Computed values

CrVMo2O6 [R3] was studied in r²SCAN+U, where its constant-volume heat capacity (Cv, 50 K) equals 15 J/(mol K), its constant-volume heat capacity (Cv, 100 K) equals 60 J/(mol K), its constant-volume heat capacity (Cv, 200 K) equals 142 J/(mol K), its constant-volume heat capacity (Cv, 298 K) equals 187 J/(mol K), its constant-volume heat capacity (Cv, 600 K) equals 231 J/(mol K) and its constant-volume heat capacity (Cv, 1000 K) equals 242 J/(mol K).
AgCu2F6 [C2/m] was studied in DFT (r2SCAN), where its constant-volume heat capacity (Cv, 50 K) equals 45.9 J/(mol K), its constant-volume heat capacity (Cv, 100 K) equals 107.1 J/(mol K), its constant-volume heat capacity (Cv, 200 K) equals 172.8 J/(mol K), its constant-volume heat capacity (Cv, 298 K) equals 197.1 J/(mol K), its constant-volume heat capacity (Cv, 600 K) equals 216.9 J/(mol K) and its constant-volume heat capacity (Cv, 1000 K) equals 221.4 J/(mol K).
Ca11(CN2)2N6 [P42/mnm] was studied in DFT (r2SCAN), where its constant-volume heat capacity (Cv, 50 K) equals 69 J/(mol K), its constant-volume heat capacity (Cv, 100 K) equals 214 J/(mol K), its constant-volume heat capacity (Cv, 200 K) equals 386 J/(mol K), its constant-volume heat capacity (Cv, 298 K) equals 458 J/(mol K), its constant-volume heat capacity (Cv, 600 K) equals 527 J/(mol K) and its constant-volume heat capacity (Cv, 1000 K) equals 552 J/(mol K).
lanthanum(III) molybdate (La2Mo3O12) [C2/c] was studied in DFT (r2SCAN), where its constant-volume heat capacity (Cv, 50 K) equals 73 J/(mol K), its constant-volume heat capacity (Cv, 100 K) equals 163 J/(mol K), its constant-volume heat capacity (Cv, 200 K) equals 265 J/(mol K), its constant-volume heat capacity (Cv, 298 K) equals 320 J/(mol K), its constant-volume heat capacity (Cv, 600 K) equals 388 J/(mol K) and its constant-volume heat capacity (Cv, 1000 K) equals 410 J/(mol K). As measured, La2Mo3O12 (C2/c) has a heat capacity of 86 cal/(mol K) (single crystal, 273 to 307 K, constant value given for the temperature range).
zinc tungsten oxide (ZnWO4) [P2/c] was studied in DFT (r2SCAN), where its constant-volume heat capacity (Cv, 50 K) equals 18.0 J/(mol K), its constant-volume heat capacity (Cv, 100 K) equals 48.0 J/(mol K), its constant-volume heat capacity (Cv, 200 K) equals 88.8 J/(mol K), its constant-volume heat capacity (Cv, 298 K) equals 111.6 J/(mol K), its constant-volume heat capacity (Cv, 600 K) equals 136.8 J/(mol K) and its constant-volume heat capacity (Cv, 1000 K) equals 144.6 J/(mol K). Measurements on it find a heat capacity of 29.03 cal/(mol K) (298 K).
VAsO4 [P21/c] was studied in DFT (r2SCAN), where its constant-volume heat capacity (Cv, 50 K) equals 13.2 J/(mol K), its constant-volume heat capacity (Cv, 100 K) equals 41.4 J/(mol K), its constant-volume heat capacity (Cv, 200 K) equals 83.4 J/(mol K), its constant-volume heat capacity (Cv, 298 K) equals 106.8 J/(mol K), its constant-volume heat capacity (Cv, 600 K) equals 135.0 J/(mol K) and its constant-volume heat capacity (Cv, 1000 K) equals 144.0 J/(mol K).
Within r²SCAN+rVV10, MnZrSe4 [C2/m] is found to have a constant-volume heat capacity (Cv, 50 K) of 51.0 J/(mol K), a constant-volume heat capacity (Cv, 100 K) of 102.6 J/(mol K), a constant-volume heat capacity (Cv, 200 K) of 134.4 J/(mol K), a constant-volume heat capacity (Cv, 298 K) of 142.2 J/(mol K), a constant-volume heat capacity (Cv, 600 K) of 147.6 J/(mol K) and a constant-volume heat capacity (Cv, 1000 K) of 148.8 J/(mol K).
Within r²SCAN+rVV10, Ba4GeI4 [C2/m] is found to have a constant-volume heat capacity (Cv, 50 K) of 153.0 J/(mol K), a constant-volume heat capacity (Cv, 100 K) of 201.6 J/(mol K), a constant-volume heat capacity (Cv, 200 K) of 218.7 J/(mol K), a constant-volume heat capacity (Cv, 298 K) of 221.4 J/(mol K), a constant-volume heat capacity (Cv, 600 K) of 224.1 J/(mol K) and a constant-volume heat capacity (Cv, 1000 K) of 224.1 J/(mol K).